Calculated properties

r²SCAN predicts that cubic Nb3Pd in No. 223 has a solar absorptance of a flat surface of 31 %, a plasmonic FOM (−Re ε/Im ε) at 633 nm of 0.17, a spectral reflectance at 633 nm of 66 %, a visible light transmittance of a film 10 nm thick of 11 %, a reflectivity difference ΔR between polarisations at λ = 633 nm of 0 points and a ratio of the second-largest to the largest principal plasma energy of 1.